Simulation summary

NaInSe2 in #166 / PET-OMAD-S (machine-learned potential) / volume of the unit cell (hexagonal axes): 286.0 Å³ / number of atoms in the cell: 12
K2Fe2PdO5 in Imma / r2SCAN / volume of the unit cell: 692.4 Å³ / number of formula units Z: 4
CsNO2 in #152 / revM06 / volume of the unit cell (12 atoms): 235.1 Å³
Nb2Mo3 in #123 / PET-OMAD-S (machine-learned potential) / volume of the unit cell (Z = 2): 161.0 Å³
MgBe7Cd8Sn16P32 in #81 / r2SCANh / volume of the unit cell: 1455 Å³ / number of formula units Z: 1
In6PAs2Sb3 in #8 / vdW-DF-cx / volume of the unit cell: 761.3 Å³ / number of formula units Z: 2
TaIr in #62 / rSCAN (remark: doubtful: it relaxed to a cell whose proportions differ from the given one's by over 8%) / volume of the unit cell (8 atoms): 133.7 Å³
Al2Tl2OSe3 in #156 / MACE-MPA-0 (machine-learned potential) / volume of the unit cell: 170.5 Å³ / number of atoms in the cell: 8 / volume per atom: 21.32 Å³
Tl2SnTe5 in #140 / r2SCAN+rVV10 / volume of the unit cell: 1068 Å³ / number of formula units Z: 4 / volume per atom: 33.39 Å³
WC in #186 / PBEsol / volume of the unit cell: 199.4 Å³ / number of atoms in the cell: 16
VMoGeSi3 in Amm2 / r2SCAN / volume of the unit cell: 161.4 Å³ / number of atoms in the cell: 12
NdNi4B4 in #86 / PBE / volume of the unit cell: 194.8 Å³ / number of atoms in the cell: 18
InPd in #221 / optB86b-vdW / volume of the unit cell: 35.13 Å³ / number of atoms in the cell: 2
ZrCoPt2 in #139 / EAM (force field) / volume of the unit cell (8 atoms): 125.9 Å³
InAl2TiO6 in Pna21 / r2SCAN+U / volume of the unit cell: 430.4 Å³ / number of formula units Z: 4 / volume per atom: 10.76 Å³
ZrNiCuAl in F-43m / HSE06 / volume of the unit cell: 232.5 Å³ / number of formula units Z: 4 / volume per atom: 14.53 Å³